First-principles data

compound & symmetry & system & functional & result \\
\hline
BaZnO2 & P3121 & - & HSE06 & calculated band gap 3.94 eV \\
NiAl2 & Fm-3m & - & LDA & density of states within about 0.4 eV of the Fermi energy 0.421 states/eV per atom \\
CaAg4Sb2 & R-3m & - & PBEsol & bulk modulus K 65 GPa \\
Tl3(CO3)F & P63/m & - & HSE06 & calculated minimum direct band gap 3.90 eV \\
PtPd2Ge4 & R-3m & - & HSE06 & density of states within about 0.2 eV of the Fermi energy 0.298 states/eV per atom \\
Zr2Ta2Rh(110) surface & I4/mmm & 7.0 Å film & vdW-DF-C09 & calculated band gap 0.00 eV \\
Cs3AlTe3 & P21/c & - & r2SCAN+rVV10 & density ρ 4.33 g cm⁻³; energy relative to the most stable decomposition products -68 meV atom⁻¹; E_coh 3.12 eV per atom \\
Fe3Pt & R-3m & - & r2SCAN & ε′(633 nm) -4.0; imaginary permittivity ε″ at 633 nm 19 \\
Sr2YPaN4 & P2/m & - & r2SCAN+SOC & spin-orbit-induced spin splitting in the valence band 0.00 meV; VB spin-splitting coefficient α 0.00 eV Å; spin splitting Δ_CB 0.00 meV; k-linear conduction-band spin-splitting coefficient 0.00 eV Å \\
cubic InSb(100)/tetragonal Ba2ZnN2(001) junction & - & - & r2SCAN+rVV10 & interface separation energy 0.88 J/m^2; minimum distance across the interface d_min 2.11 angstrom; interfacial dipole 3.08 eV \\
TiWMoCo & Imm2 & +1% uniaxial strain along [010], other dimensions held & r2SCAN & calculated band gap 0.00 eV \\
monoclinic BiVO4(010)/SiO2(001) [P41212] junction & - & - & r2SCAN+rVV10 & minimum distance across the interface d_min 1.65 angstrom; interfacial dipole -1.57 eV \\
Ca3AsP & P21/c & at 600 K & r2SCAN+rVV10 & wavenumber below which modes carry 50% of the heat in a polycrystal with 100 nm grains 57 cm⁻¹; wavenumber below which modes carry 90% of the heat in a polycrystal with 100 nm grains 188 cm⁻¹ \\
K2ReF8 & Pnma & - & HSE06 & magnitude of the largest Re magnetic moment within atomic spheres 0.51 Bohr magnetons \\
Ni7Ir & Fm-3m & - & PBEsol & maximum atomic magnetic moment μ_max 0.82 Bohr magnetons; saturation magnetic polarisation J_s 0.56 T; magnitude of the spin polarisation of the Fermi-level density of states 53 %; energy of the lowest non-ferromagnetic order relative to the ferromagnetic state 18 meV per magnetic atom \\
MgFeB4 & Pbam & - & r2SCAN & electric field gradient (EFG) V_zz at magnesium nuclei -0.47 ×10²¹ V/m²; EFG asymmetry parameter η at the Mg site 0.08; absolute value of the nuclear quadrupole coupling constant of magnesium 2.25 MHz; highest NQR transition frequency for Mg 0.673 MHz; electric field gradient (EFG) V_zz at iron nuclei -3.84 ×10²¹ V/m²; EFG asymmetry parameter η at the Fe site 0.72 \\
Ni2Pt(001) surface & C2/m & terminated by a half layer of Ni, with Ni and Pt beneath & r2SCAN & specific surface energy 2.31 J/m^2 \\
Fe3Zn & Cmmm & - & r2SCAN & plasma frequency ω_p 4.19 eV; r.m.s. Fermi speed 4.76 ×10⁵ m/s; interconnect figure of merit ρλ 14.3 ×10⁻¹⁶ Ω m²; lowest plasma frequency ω_p 1.59 eV; plasma frequency along the direction where it is highest 5.17 eV; resistivity × MFP along the best axis 9.96 ×10⁻¹⁶ Ω m² \\
CoCm7Cl12 & R-3 & - & r2SCAN+U+rVV10 & Co–curium nearest-neighbor distance 2.62 angstrom; Cm–Cl nearest-neighbor distance 2.75 angstrom \\
La3AgZn3 & Imm2 & - & r2SCAN & ε_2 at 3 eV excluding the intraband (Drude) term 6.1; ε_2 at 5 eV excluding the intraband (Drude) term 5.9 \\
Ba2Mn2Rh2As3P & C2 & at 1.5 GPa & PBEsol+DMFT & long-time d-shell moment in the paramagnet (maximum over sites) 1.236 Bohr magnetons; largest unscreened (instantaneous) d-shell local moment 2.364 Bohr magnetons; effective mass enhancement 2.074 \\
CsTlCdTe2Se & Cc & - & r2SCAN+rVV10 & density ρ 5.68 g cm⁻³; energy relative to the most stable decomposition products 54 meV atom⁻¹; E_coh 2.70 eV per atom \\
In2Se3 & Imm2 & O-for-Se substitution, site 4d at 0 0.35 0.21, in the growth that favours it most & r2SCAN+rVV10 with HSE06 band edges & formation energy (charge +1, Fermi level at VBM) 0.86 eV; formation energy (charge 0, Fermi level at VBM) 1.05 eV; formation energy (charge -1, Fermi level at VBM) 2.80 eV \\
PuCm6O12 & R-3 & - & r2SCAN+U & N(E_F) with SOC 0.41 per eV per atom \\